| formula | space group | theory | ħω_p [eV] | square root of the mean-square Fermi velocity [×10⁵ m/s] | electrical resistivity times electron MFP [×10⁻¹⁶ Ω m²] | plasma frequency along the direction where it is lowest [eV] | ħω_p (max) [eV] | ρ0λ along the best axis [×10⁻¹⁶ Ω m²] |
|---|---|---|---|---|---|---|---|---|
| Ba2Zn3 | R-3m | DFT-r2SCAN | 2.84 | 3.46 | 25.1 | 2.55 | 2.97 | 22.5 |